{"formula": "CaGe", "sg": "Cmcm", "case": "constrained to the CaSn lattice", "xc": "DFT-PBEsol", "lowest zone-center optical phonon frequency (negative if imaginary) [1/cm]": 77.83}
{"formula": "InBiTe2", "sg": "R3m", "xc": "DFT-HSE06", "calculated minimum direct energy gap [eV]": 0.671}
{"formula": "Ca2BiGaO6", "sg": "P21/c", "case": "holes", "xc": "r²SCAN + SOC", "maximum S²σ/τ at 300 K [×10¹⁰ W/(m K² s)]": 13, "maximum S²σ/τ at 600 K [×10¹⁰ W/(m K² s)]": 19, "maximum S²σ/τ at 900 K [×10¹⁰ W/(m K² s)]": 20}
{"formula": "Mg3WN4", "sg": "Pmn21", "xc": "MPB, on r²SCAN with the gap of HSE06", "minimum pitch between two waveguides at 532 nm [nm]": 743}
{"formula": "Cu3NbSe3S", "sg": "R3m", "case": "temperature: 600 K", "xc": "DFT-r2SCAN", "lattice thermal conductivity (κl) along [100] [W/(m K)]": 2.3, "b-direction phonon thermal conductivity kph [W/(m K)]": 2.3, "c-axis lattice thermal conductivity [W/(m K)]": 2.2}
{"formula": "silicon monoselenide (SiSe)", "sg": "Pnma", "xc": "DFT-HSE06", "calculated minimum direct band gap [eV]": 0.74}
{"formula": "Sm2Co5Ga2", "sg": "R-3m", "xc": "DFT-r2SCAN", "4p orbital population per Ga atom (occupied states)": 2.4, "occupied Ga 4p band centre relative to EF [eV]": -3.30}
{"formula": "TiTa3Fe4Sb4", "sg": "P-43m", "xc": "DFT-r2SCAN", "total magnetic moment per atom [μB per atom]": 0.00}
{"formula": "K2GaAlTe4", "sg": "I-4", "xc": "r²SCAN+rVV10 shifted to the HSE06 gap", "refractive index extrapolated to infinite wavelength": 2.45, "high-frequency dielectric constant": 6.02, "refractive index at 589 nm": 2.71, "long-wavelength Δn": 0.183, "birefringence Δn at 589 nm": 0.173, "threshold energy for direct absorption of 1 per micrometer [eV]": 2.69}
{"formula": "V2Se3", "sg": "P2_1/m", "xc": "DFT-r2SCAN", "density of states N(E) averaged over approximately EF ± 0.2 eV [states/eV per atom]": 0.635, "G_VRH [GPa]": 35.72, "E_VRH [GPa]": 86.00, "Poisson's ratio (Hill)": 0.204, "polycrystalline longitudinal elastic wave velocity vl [km/s]": 3.960, "transverse sound velocity vt of the polycrystalline aggregate [km/s]": 2.416}
{"formula": "hafnium oxide (HfO2)", "sg": "Pca2_1", "case": "Al–Al complex (Al_Hf–Al_Hf)", "xc": "DFT-HSE06", "metastable transition level ε(-/2-) measured from the VBM [eV]": 1.34, "metastable transition level ε(-/2-) measured down from the CBM [eV]": 4.74}
{"formula": "zirconium thallium carbide MAX phase(0001) slab", "case": "top layer Zr, then C", "xc": "DFT-r2SCAN", "work function [eV]": 4.53}
{"formula": "LaNi3Pt2", "sg": "P6/mmm", "xc": "DFT-r2SCAN", "reflectance (λ = 450 nm) [%]": 57, "reflectance (λ = 550 nm) [%]": 60, "reflectance (λ = 633 nm) [%]": 63, "reflectance (λ = 650 nm) [%]": 64}
{"formula": "Cd3BeO4", "sg": "Pmn21", "xc": "DFT-r2SCAN", "Pugh's ratio B/G": 4.18, "compressional wave velocity [km/s]": 5.13, "vt [km/s]": 2.19, "Debye-averaged speed of sound [km/s]": 2.47, "characteristic Debye temperature Θ [K]": 311, "amorphous limit of the lattice thermal conductivity [W/(m K)]": 0.95}
{"formula": "Ag2TeSeS2", "sg": "Cc", "xc": "r²SCAN and r²SCAN+rVV10", "remark": "signs depend on the cell's orientation", "electro-optic coefficient r33 [pm/V]": 12.6, "electro-optic coefficient r23 [pm/V]": 5.48, "electro-optic coefficient r42 [pm/V]": 5.33, "electro-optic coefficient r31 [pm/V]": -4.80, "electro-optic coefficient r53 [pm/V]": -4.56, "electro-optic coefficient r13 [pm/V]": 4.23}
{"formula": "Cd2InN", "sg": "P63/mmc", "xc": "r²SCAN+D3(BJ)", "heat of formation [eV per atom]": 0.36}
{"formula": "Rb2S2", "sg": "Immm", "xc": "r²SCAN+rVV10", "bulk modulus K [GPa]": 17}
{"formula": "TaCo3", "sg": "P6_3/mmc", "xc": "DFT-r2SCAN", "modulus of rigidity [GPa]": 106, "Young's modulus E [GPa]": 272}
{"formula": "Sr2Pd4GaAs3", "sg": "P-4m2", "xc": "DFT-r2SCAN", "remark": "metallic, and in good metals electrons carry most of the heat", "Pugh's ratio B/G": 3.08, "compressional wave velocity [km/s]": 4.22, "vt [km/s]": 2.01, "Debye-averaged speed of sound [km/s]": 2.26, "characteristic Debye temperature Θ [K]": 249, "amorphous limit of the lattice thermal conductivity [W/(m K)]": 0.63}
{"formula": "Cr2GeSe4", "sg": "Pnma", "xc": "DFT-r2SCAN", "magnetic moment on the germanium atom [μ_B]": -0.07}
{"formula": "NbN(100)/phosphorene monolayer junction", "xc": "r²SCAN+rVV10", "unrelaxed interfacial cleavage energy [J/m^2]": 1.413, "vertical distance between the monolayer and the surface [Å]": 2.766, "contact work function [eV]": 3.275, "shift of the vacuum level caused by the 2D overlayer [eV]": 0.887}
{"formula": "InZrSe2", "sg": "C2/m", "xc": "r²SCAN+rVV10", "imaginary dielectric function ε2 (interband only) at 0.5 eV": 22, "imaginary dielectric function ε2 (interband only) at 0.75 eV": 12, "imaginary dielectric function ε2 (interband only) at 1 eV": 6.1, "imaginary dielectric function ε2 (interband only) at 1.25 eV": 4.3, "imaginary dielectric function ε2 (interband only) at 1.5 eV": 3.2, "imaginary dielectric function ε2 (interband only) at 2 eV": 11}
{"formula": "Ru2Si", "sg": "P6_3/mmc", "xc": "PET-OMat-S (machine-learned potential)", "volume [Å3/atom]": 13.4}
{"formula": "cubic PbS(100) covered by cubic ZrIr3(100)", "xc": "r²SCAN+rVV10", "d_min (film–substrate) [Å]": 2.27, "interface dipole [eV]": 0.46}